Calculated properties

formula & symmetry & case & theory & remark & result \\
\hline
FeGa₂Se₄ & P-42m, no. 111 & - & r²SCAN & - & enthalpy of formation -0.62 eV per atom \\
Ti₂FeIrSb₂ & R3m, no. 160 & - & r²SCAN & - & per-atom electron population of the occupied Sb(5s) states 1.6; antimony 5s band centre (filled states only, Fermi level at zero) -10.28 eV; per-atom electron population of the occupied Sb(5p) states 3.7; antimony 5p band centre (filled states only, Fermi level at zero) -3.76 eV \\
PdAlO₂ & R-3m, no. 166 & - & HSE06 & - & DOS near E_F (about ±0.2 eV) 0.075 states/eV per atom \\
TlCu₄Te₃ & P4/mmm, no. 123 & (101)-oriented surface & r²SCAN & - & surface formation energy 0.20 J/m2 \\
IrSeF & P3m1, no. 156 & - & rev-vdW-DF2 & without LO-TO splitting & highest-frequency Γ mode without LO–TO splitting 318 cm^-1 \\
CaFeF₄ & C2/c, no. 15 & calculated at 300 K & r2SCAN+U & - & κ_ph ∥ a 3.2 W/(m·K); lattice thermal conductivity along the b axis 2.4 W/(m·K); lattice thermal conductivity κ_l in the c direction 3.0 W/(m·K) \\
C18H10Cl2N2O2 & P-1 & - & r2SCAN+rVV10 & - & electron DOS mass m_de 5.0 m0; effective DOS N_c (T = 300 K) 2.8e+20 cm⁻³; E_CB2 − E_CB1 1.43 eV; hole effective mass m_p* 2.9 m0; hole DOS effective mass 2.5 m0; valence-band effective DOS at room temperature 1e+20 cm⁻³ \\
Hf2ZrPt4Sb4 & I-42m & - & HSE06 + spin-orbit coupling & - & intrinsic σ/τ along the a axis at 900 K 0.0021 ×10¹⁸ per Ω m s; undoped electrical conductivity over relaxation time along the c axis at 900 K 0.0020 ×10¹⁸ per Ω m s \\
C₁₈H₂₄N₂O₁₀S₂ & P-1, no. 2 & - & r2SCAN + spin-orbit coupling & - & VB spin splitting 0.00 meV; spin-splitting parameter α of the valence band 0.00 eV Å; SOC-induced conduction-band spin splitting 0.00 meV; SOC-induced spin-splitting parameter α (conduction band) 0.00 eV Å \\
TiCoAl₂ & P4/mmm, no. 123 & - & r²SCAN & - & nearest-neighbour bond length d(Co–Al) 2.45 Å; smallest titanium–titanium separation d_min 2.84 Å \\
Y2Cu6Ga & P-3m1 & - & r²SCAN & - & bandwidth of hyperbolic dispersion 0.00 eV; average interband ε₂ between 800 and 2500 nm 52 \\
Sr₂Pt₄Al₃Sn & P-4m2, no. 115 & - & r²SCAN & - & ε_2^inter(3 eV) 5.2; ε_2^inter(5 eV) 5.1 \\
AgBiTe₂ & R-3m, no. 166 & - & r2SCAN + spin-orbit coupling & The undoped crystal's own electrons and holes change the coefficient by 10 μV/K or more up to 10²⁰ per cm³ at 300 K, up to 10²⁰ at 600 K and up to 10²¹ at 900 K, and the second set's often at heavier doping and lower temperature too. Those values hang on the overlap, and on giving electrons and holes the same relaxation time. r2SCAN can close a real gap. HSE06 gives these bands a gap of 0.15 eV & S (undoped, τ ∝ 1/DOS, 300 K) -37 μV/K; S (undoped, τ ∝ 1/DOS, 600 K) -47 μV/K; S (undoped, τ ∝ 1/DOS, 900 K) -40 μV/K \\
Er₂OS₂ & P2₁/c, no. 14 & - & r2SCAN shifted to the HSE06 gap & - & n_∞ 2.37; high-frequency dielectric constant 5.59; index of refraction at 589 nm 2.46; zero-frequency electronic birefringence Δn(0) 0.068; birefringence at a wavelength of 589 nm 0.080; V-number 19 \\
Ba₂CuAl₇ & P-4m2, no. 115 & - & r²SCAN & - & mean atomic volume 23.0 Å³/atom \\
F-43m SiGe(110) on Pcca BiGaO3(001) & - & - & r2SCAN+rVV10 & - & W_sep 1.68 J/m2; shortest nearest-neighbor distance across the interface 1.64 Å \\